First-principles data

SrAg2Te2 (C2/c)
functional: r²SCAN+D3(BJ)-ATM
volume of the conventional unit cell: 610.4 Å³
number of formula units Z: 4
volume per atom: 30.52 Å³

TiMoSi3C5 (P3m1)
functional: DFT-HSE06
volume of the conventional unit cell: 113.0 Å³
number of formula units Z: 1

PbCO4 (I41md)
functional: DFT-PBE
volume of the conventional unit cell (Z = 4): 391.1 Å³

tantalum palladium sulfide Ta4Pd3S16 (C2/m)
functional: r²SCAN+rVV10
volume of the conventional unit cell (46 atoms): 895.2 Å³

tetragonal mercuric oxide
functional: DFT (LDA)
volume of the conventional unit cell (Z = 2): 55.19 Å³
volume per atom: 13.80 Å³

ordered In0.5Ga0.5Te0.75S0.25 (Fmm2)
functional: DFT-PBEsol
volume of the conventional unit cell (32 atoms): 863.8 Å³

C16H12O2 (P21)
functional: rVV10
volume of the conventional unit cell: 567.9 Å³
number of atoms in the cell: 60

Pb3Ge12Si (R3m)
functional: DFT-r2SCAN
volume of the conventional unit cell (hexagonal axes, Z = 3): 1243 Å³
volume per atom: 25.90 Å³